{"formula": "GaAlN2", "sg": "Pmn21", "xc": "PET-MAD, harmonic (on a structure that the potential relaxed and DFT didn't)", "upper-to-lower edge frequency ratio of the lowest phonon band gap (machine-learning potential, 1 if no gap)": 1.08, "EZP (ML potential) [meV/atom]": 88.0, "harmonic lattice entropy at 298 K from ML force field phonons [J/(mol K)]": 51.6, "harmonic heat capacity at 298 K by a learned potential [J/(mol K)]": 64.8}
{"formula": "Ga2AlP2N", "sg": "I-4m2", "xc": "DFT-PBEsol", "lowest zone-center optical phonon frequency (negative if imaginary) [cm-1]": 108.6, "directionally averaged linear coefficient of thermal expansion (CTE) at 300 K [10⁻⁶/K]": 4.994, "mode-averaged Grüneisen parameter at T = 300 K": 0.776, "constant-pressure heat capacity (Cp) at 300 K [J/(mol K)]": 124.38, "third-law entropy at 298.15 K [J/(mol K)]": 135.18}
{"formula": "Ba₂MgCl₆", "sg": "P2₁/c", "xc": "PET-MAD, harmonic, at constant volume, on a structure that the potential relaxed and DFT didn't", "harmonic heat capacity at 298 K by a learned potential [J/(mol K)]": 213.3}
{"formula": "La₃SbSe₂", "sg": "P6₃/mmc", "xc": "PBEsol, harmonic, at constant volume", "vibrational heat capacity at 298 K from PBEsol harmonic phonon calculations [J/(mol K)]": 145.2}
{"formula": "fluorite-type CoSi2", "sg": "Fm-3m", "lab value": "Sommerfeld coefficient 3.69 mJ/(mol K²) (low-temperature specific heat)", "xc": "PBEsol with the coupling to phonons", "Sommerfeld coefficient [mJ/(mol K²)]": 3.30}
{"formula": "RbRhSn3", "sg": "P63/mmc", "xc": "PBEsol, harmonic", "ω_upper/ω_lower for the first phonon band gap (PBEsol, 1 if none)": 1, "ZPE (PBEsol) [meV/atom]": 20.8, "vibrational entropy at 298 K (PBEsol) [J/(mol K)]": 215.5, "vibrational heat capacity at 298 K from PBEsol harmonic phonon calculations [J/(mol K)]": 121.5}
{"formula": "Cr", "sg": "Im-3m", "case": "at 8 GPa", "lab value": "Cr (Im-3m) at ambient pressure: linear thermal expansion coefficient 6.2 10⁻⁶/K (298 K, wrought), Grüneisen parameter 0.9; Cr (bcc, Im-3m) at ambient pressure: heat capacity 23.9 J/(mol K) (298 K), standard entropy 23.8 J/(mol K) (298 K)", "xc": "DFT-PBEsol", "directionally averaged linear coefficient of thermal expansion (CTE) at 300 K [10⁻⁶/K]": 5.469, "mode-averaged Grüneisen parameter at T = 300 K": 1.544, "constant-pressure heat capacity (Cp) at 300 K [J/(mol K)]": 22.24, "third-law entropy at 298.15 K [J/(mol K)]": 21.16}
{"formula": "RbPb₂Cl₅", "sg": "I4/mcm", "xc": "PBEsol, harmonic, at constant volume", "vibrational heat capacity at 298 K from PBEsol harmonic phonon calculations [J/(mol K)]": 194.4}
{"formula": "FeRhS₄", "sg": "P2₁/c", "xc": "PBEsol+DMFT at 600 K with a fixed double counting", "percentage of magnetic-ion-derived states at the poorer edge of the DMFT gap Eg, reported as 0 if Eg is zero or set by a wide band [%]": 0.0, "electronic heat capacity coefficient by DMFT [mJ/(mol K²)]": 19.2}
{"formula": "enargite-type Cu₃SbS₄", "case": "element: Cu", "lab value": "Cu3SbS4 (I-42m): standard entropy 298 J/(mol K) (298 K, EMF)", "xc": "a learned potential, harmonic, on a structure that the potential relaxed and DFT didn't", "upper-to-lower edge frequency ratio of the lowest phonon band gap (machine-learning potential, 1 if no gap)": 1.52, "EZP (ML potential) [meV/atom]": 36.6, "harmonic lattice entropy at 298 K from ML force field phonons [J/(mol K)]": 259.2, "Cu phonon band center (MLIP) [cm-1]": 116, "single-axis rms vibrational amplitude of copper at 298 K with a machine learning interatomic potential [Å]": 0.130}
{"formula": "SrGaSnH", "sg": "P3m1", "xc": "PET-OMAD-S (machine-learned potential)", "third-law entropy at 298.15 K [J/(mol K)]": 129.20}
{"formula": "Co₄Be₃P", "sg": "P4/mmm", "xc": "PBEsol, harmonic, at constant volume", "vibrational heat capacity at 298 K from PBEsol harmonic phonon calculations [J/(mol K)]": 155.2}
{"formula": "ordered AlSb₀.₂₅As₀.₇₅", "sg": "P4̄3m", "xc": "PET-OMAD-S (machine-learned potential)", "directionally averaged linear coefficient of thermal expansion (CTE) at 300 K [10⁻⁶/K]": 3.487, "mode-averaged Grüneisen parameter at T = 300 K": 0.426, "constant-pressure heat capacity (Cp) at 300 K [J/(mol K)]": 44.74, "third-law entropy at 298.15 K [J/(mol K)]": 58.86}
{"formula": "ScNiSi", "sg": "Pnma", "xc": "PET-OMat, by thermodynamic integration", "uMLIP-predicted melting point [K]": 1867, "melting enthalpy ΔHm from a foundation-model potential [kJ/mol]": 102.3, "relative volume change upon melting from a universal machine-learning interatomic potential [%]": 8.3}
{"formula": "β-sodium disulfide", "sg": "P6₃/mmc", "case": "temperature: 300", "lab value": "Na2S2 (P-62m): standard entropy 25 cal/(mol K) (298 K)", "xc": "self-consistent phonons (a learned potential corrected by PBEsol, on DFT's structure as the potential relaxed it when warm)", "vibrational entropy at 300 K by SCPH in a potential corrected to PBEsol [k_B per atom]": 4.04, "dynamical stabilization temperature (SCPH, PBEsol-corrected potential) [K]": 0.0}
{"formula": "beta-mercuric sulfide (HgS)", "lab value": "linear thermal expansion coefficient 7.7 10⁻⁶/K (zincblende, 300 K), heat capacity 48.8 J/(mol K) (sphalerite, 300 K), standard entropy 19.9 cal/(mol K) (metacinnabar)", "xc": "DFT-PBEsol", "directionally averaged linear coefficient of thermal expansion (CTE) at 300 K [10⁻⁶/K]": 2.857, "mode-averaged Grüneisen parameter at T = 300 K": 0.338, "constant-pressure heat capacity (Cp) at 300 K [J/(mol K)]": 47.00, "third-law entropy at 298.15 K [J/(mol K)]": 87.48}
{"formula": "ErMgGa₃", "sg": "Imma", "xc": "PBEsol, harmonic", "ω_upper/ω_lower for the first phonon band gap (PBEsol, 1 if none)": 1, "ZPE (PBEsol) [meV/atom]": 27.1, "vibrational entropy at 298 K (PBEsol) [J/(mol K)]": 183.5}
{"formula": "stannite CZGS (Cu2ZnGeS4)", "xc": "DFT-PBEsol", "lowest zone-center optical phonon frequency (negative if imaginary) [cm-1]": 80.54, "directionally averaged linear coefficient of thermal expansion (CTE) at 300 K [10⁻⁶/K]": 7.753, "mode-averaged Grüneisen parameter at T = 300 K": 0.962, "constant-pressure heat capacity (Cp) at 300 K [J/(mol K)]": 180.88, "third-law entropy at 298.15 K [J/(mol K)]": 238.88}
{"formula": "Ir2ZnGe", "sg": "Fm-3m", "xc": "a learned potential, quasi-harmonic to first order, at constant pressure, on a structure that the potential relaxed and DFT didn't", "Cp at 300 K (MLIP) [J/(mol K)]": 96.8}
{"formula": "RhAl", "sg": "P63/mmc", "xc": "DFT-PBEsol", "third-law entropy at 298.15 K [J/(mol K)]": 55.00}
{"formula": "cesium hexachloroniobate(V) (CsNbCl6)", "sg": "F4̄3m", "xc": "PBEsol, harmonic", "ω_upper/ω_lower for the first phonon band gap (PBEsol, 1 if none)": 1.19, "ZPE (PBEsol) [meV/atom]": 27.6, "vibrational entropy at 298 K (PBEsol) [J/(mol K)]": 350.4, "vibrational heat capacity at 298 K from PBEsol harmonic phonon calculations [J/(mol K)]": 187.2}
{"formula": "Ga₄NAs₃", "sg": "P4̄3m", "xc": "DFT-PBEsol", "lowest zone-center optical phonon frequency (negative if imaginary) [cm-1]": 84.34, "directionally averaged linear coefficient of thermal expansion (CTE) at 300 K [10⁻⁶/K]": 6.482, "mode-averaged Grüneisen parameter at T = 300 K": 0.845, "constant-pressure heat capacity (Cp) at 300 K [J/(mol K)]": 181.52, "third-law entropy at 298.15 K [J/(mol K)]": 244.00}
{"formula": "Y₃Tc", "sg": "Pnma", "xc": "a learned potential, quasi-harmonic to first order, at constant pressure, on a structure that the potential relaxed and DFT didn't", "Cp at 300 K (MLIP) [J/(mol K)]": 97.6}
{"formula": "GaSn8Ge", "sg": "I-4", "xc": "PBEsol, quasi-harmonic to first order, at constant pressure, with the electrons' part, if any", "constant-pressure heat capacity at 300 K calculated with PBEsol [J/(mol K)]": 243}